Simulation summary

PBEsol+DMFT predicts that Fe3Co5 intermetallic (I4/mmm) has a γ of 109.28 mJ/(mol K²). r²SCAN predicts that FeB-type CuEu has a ΔE_hull of 0.0 meV per atom, an E_coh per atom of 3.16 eV atom⁻¹, a density of states at the Fermi level of 0.63 per eV per atom, a band-structure Sommerfeld coefficient γ_band of 2.96 mJ/(mol K²) and a mass per unit volume of 7.21 g/cc. r²SCAN gives Ti2V4Fe3C3 (titanium vanadium iron carbide) (C2/c) a ΔE_hull of 106 meV per atom, an E_coh per atom of 5.84 eV atom⁻¹, a density of states at the Fermi level of 0.56 per eV per atom, a band-structure Sommerfeld coefficient γ_band of 16.0 mJ/(mol K²) and a mass per unit volume of 6.01 g/cc. r2SCAN+rVV10 gives PtTeS (C2/m) a ΔE_hull of 36 meV per atom, an E_coh per atom of 4.30 eV atom⁻¹, a density of states at the Fermi level of 0.19 per eV per atom, a band-structure Sommerfeld coefficient γ_band of 1.32 mJ/(mol K²), a mass per unit volume of 9.08 g/cc and an E_form (SOC) of -0.386 eV atom⁻¹.